Calculated properties

| Compound | Space group | Method | Hole effective mass in the heaviest direction [m_e] | Energy separation between the highest and second-highest valence bands at the VBM k-point [eV] | Minimum splitting between the top two valence bands near the VBM [eV] | Depth of the highest opposite-spin valence state below the valence band maximum [eV] |
|---|---|---|---|---|---|---|
| AgZn₂InTe₄ | I4̄2m, no. 121 | r2SCAN | 0.56 | 0.00 | 0.00 | 0.00 |